Simulation summary

Compound & Space group & Functional & Result \\
\hline
InSe6Sn5 & C2/m & r2SCAN+rVV10 & energy above hull 63 meV/atom; cohesive energy 3.46 eV/atom; states at Fermi level 0.27 per eV per atom; unenhanced Sommerfeld coefficient 7.6 mJ/(mol K²); density 6.17 g/cm³; formation energy with spin-orbit coupling -0.435 eV/atom \\
Sr2Pt4ZnAs3 & P-4m2 & DFT (r2SCAN) & energy above hull 95 meV/atom; cohesive energy 4.48 eV/atom; states at Fermi level 0.43 per eV per atom; unenhanced Sommerfeld coefficient 10.1 mJ/(mol K²); density 10.47 g/cm³; formation energy with spin-orbit coupling -0.816 eV/atom \\
Ni3Sb2Te2 & Cm & DFT (r2SCAN) & energy above hull 60 meV/atom; cohesive energy 3.58 eV/atom; states at Fermi level 0.47 per eV per atom; unenhanced Sommerfeld coefficient 7.84 mJ/(mol K²); density 8.08 g/cm³; formation energy with spin-orbit coupling -0.202 eV/atom \\
PS5Y7 & C2/m & DFT (r2SCAN) & energy above hull 54 meV/atom; cohesive energy 5.62 eV/atom; states at Fermi level 0.45 per eV per atom; unenhanced Sommerfeld coefficient 13.8 mJ/(mol K²); density 4.68 g/cm³ \\